crystal	symmetry	system	theory	binding energy E$_{b}$ (Fermi energy at the valence band edge, > 0 is attractive) [eV]	binding energy E$_{b}$ (Fermi energy at mid-gap, > 0 is attractive) [eV]	binding energy E$_{b}$ (Fermi energy at the conduction band edge, > 0 is attractive) [eV]	binding energy E$_{b}$ (neutral defects, > 0 is attractive) [eV]
diamond-cubic Ge	Fd-3m	In on Ge's site next to interstitial Li	DFT-HSE06	0.38	0.38	0.38	1.13